DFT results

A randomly substituted solid solution of CuAl0.375In0.625S2 (space group I-42d) was studied in r²SCAN, where its alloy mixing energy E_mix equals 8.9 meV per atom, its mixing enthalpy interaction parameter equals 0.152 eV per shared site, its calculated density equals 4.33 g/cc and its relative volume deviation from Vegard's law equals 0.0 %.

A randomly substituted solid solution of Hf0.952Pt0.048Se2 (space group P-3m1) was studied in r2SCAN+rVV10, where its alloy mixing energy E_mix equals 12.0 meV per atom, its mixing enthalpy interaction parameter equals 0.797 eV per shared site, its calculated density equals 7.44 g/cc and its relative volume deviation from Vegard's law equals 0.2 %.

Within r²SCAN, a randomly substituted solid solution of Cu2CdSn0.25Ge0.75Se4 (space group I-42m) is found to have an alloy mixing energy E_mix of 1.6 meV per atom, a mixing enthalpy interaction parameter of 0.070 eV per shared site, a calculated density of 5.66 g/cc and a relative volume deviation from Vegard's law of 0.0 %.

A randomly substituted solid solution of Ti0.75Hf0.25O2 (space group Pbca) was studied in r²SCAN, where its alloy mixing energy E_mix equals 15.7 meV per atom, its mixing enthalpy interaction parameter equals 0.252 eV per shared site, its calculated density equals 5.51 g/cc and its relative volume deviation from Vegard's law equals 0.3 %.

A randomly substituted solid solution of PtTeSe (space group P-3m1) was studied in r2SCAN+rVV10, where its alloy mixing energy E_mix equals 23.5 meV per atom, its mixing enthalpy interaction parameter equals 0.141 eV per shared site, its calculated density equals 9.60 g/cc and its relative volume deviation from Vegard's law equals 0.5 %.

Within r²SCAN, a randomly substituted solid solution of SrTi0.5Ru0.5O3 (space group Pm-3m) is found to have an alloy mixing energy E_mix of -24.1 meV per atom, a mixing enthalpy interaction parameter of -0.483 eV per shared site, a net spin moment ms of 0.20 μ_B/atom, a calculated density of 5.82 g/cc and a relative volume deviation from Vegard's law of -0.6 %.

A randomly substituted solid solution of Ba2LaRu0.5Bi0.5O6 (space group P-1) was studied in r²SCAN, where its alloy mixing energy E_mix equals 5.6 meV per atom, its mixing enthalpy interaction parameter equals 0.226 eV per shared site and its calculated density equals 6.75 g/cc.

Within r2SCAN+rVV10, a randomly substituted solid solution of Hg0.933Ge0.067Te (space group F-43m) is found to have an alloy mixing energy E_mix of 2.7 meV per atom, a mixing enthalpy interaction parameter of 0.087 eV per shared site, a calculated density of 7.70 g/cc and a relative volume deviation from Vegard's law of -1.1 %.